Simulation summary

GGA-PBEsol predicts that TaSiAs in P3112 has a unit cell volume (9 atoms) of 137.7 Å³ and a volume per atom of 15.31 Å³. r²SCAN predicts that Ti2Nb3Si4 in P2_1/c has a unit cell volume (18 atoms) of 283.1 Å³. r2SCAN+rVV10 gives rock-salt SnSe in Fm-3m a cell volume (8 atoms) of 214.6 Å³ and a volume per atom of 26.83 Å³. r2SCAN-L predicts that Zr3Ag in Pm-3n has a unit cell volume (Z = 2) of 172.0 Å³ and a volume per atom of 21.50 Å³. r²SCAN gives KVTeO6 in C2 a unit cell volume (72 atoms) of 995.8 Å³. LDA predicts that Hf2TaSnS8 in P3m1 has a unit cell volume (12 atoms) of 243.0 Å³. r²SCAN gives YCo4Ga in Cccm a volume of the conventional unit cell of 348.2 Å³ and a number of formula units Z of 4. PET-MAD-S 1.6 (machine-learned potential) gives SnAs4S7 in Cm (remark: doubtful: it relaxed to a cell whose proportions differ from the given one's by over 8%) a unit-cell volume of 603.3 Å³ and a number of formula units Z of 2. r²SCAN predicts that Cd3Zn2HgO6 in C2/m has a cell volume V (Z = 2) of 294.7 Å³. GGA-PBE predicts that Ti5P3 in P6_3/mcm has a unit cell volume (Z = 2) of 232.3 Å³ and a volume per atom of 14.52 Å³. GGA-PBEsol predicts that CaZn4Se4Te in Imm2 has a cell volume of 511.0 Å³ and a number of formula units Z of 2. GGA-PBEsol gives Mg2CdS2Se in Cmc2_1 a unit cell volume of 583.8 Å³ and a number of atoms in the cell of 24. r2SCAN+D4 gives ordered In0.5Al0.5N in R-3m a conventional cell volume (hexagonal axes, 12 atoms) of 124.0 Å³. r2SCAN+D3(BJ) gives SrCa3S2Cl4 in Pm a unit cell volume of 265.4 Å³, a number of formula units Z of 1 and a volume per atom of 26.54 Å³. GGA-PBE gives Li5HfP3 in C2/c a conventional cell volume (Z = 4) of 640.7 Å³. GGA-PBEsol gives Bi4SbO4I in C2/m a cell volume V (20 atoms) of 406.9 Å³. rev-vdW-DF2 predicts that SnBi4Te7 in P-3m1 has a cell volume V of 411.7 Å³ and a number of formula units Z of 1. r²SCAN gives RbOH in P4/nmm a conventional cell volume (Z = 2) of 94.56 Å³. HSE predicts that Hg3W7As2S12 in P1 has a unit cell volume (24 atoms) of 675.8 Å³. r²SCAN predicts that NaSc2NbO6 in R3 has a cell volume V (hexagonal axes) of 362.3 Å³ and a number of atoms in the cell of 30. GGA-PBE predicts that TiRe2 in I4/mmm has a conventional cell volume of 90.54 Å³ and a number of atoms in the cell of 6. r2SCAN+D3(BJ)-ATM gives Ca4S3 in R-3m a volume of the unit cell (hexagonal axes) of 538.4 Å³ and a number of atoms in the cell of 21. EAM (force field) gives hcp aluminum a volume of the unit cell of 33.53 Å³, a number of atoms in the cell of 2 and a volume per atom of 16.77 Å³. r²SCAN predicts that ThRhGe3 in I4mm has a unit cell volume of 194.0 Å³ and a number of formula units Z of 2. rVV10 predicts that germanium monoxide (GeO) in Imm2 has a conventional cell volume of 158.8 Å³ and a number of atoms in the cell of 8. GGA-PBE gives YScN2 in P4/mmm a unit cell volume (Z = 1) of 52.95 Å³. GGA-PBEsol gives Ga5AlP6 in Pm a unit cell volume of 241.9 Å³, a number of atoms in the cell of 12 and a volume per atom of 20.16 Å³. HSE gives Cd3HgS2Te2 in P3m1 a conventional cell volume of 242.0 Å³ and a number of formula units Z of 1. r2SCAN+U+rVV10 gives CsCa3Cu4Cl12 in R32 a volume of the conventional unit cell (hexagonal axes) of 1711 Å³ and a number of formula units Z of 3. GGA-PBEsol gives Ag7Zn3 in C2/m a unit-cell volume of 316.9 Å³ and a number of formula units Z of 2. GGA-PBEsol predicts that Ti3Cu2Al3 in P3m1 has a cell volume V of 122.7 Å³, a number of formula units Z of 1 and a volume per atom of 15.34 Å³. r²SCAN predicts that ZrCoIrZn in F-43m has a cell volume of 239.5 Å³, a number of formula units Z of 4 and a volume per atom of 14.97 Å³.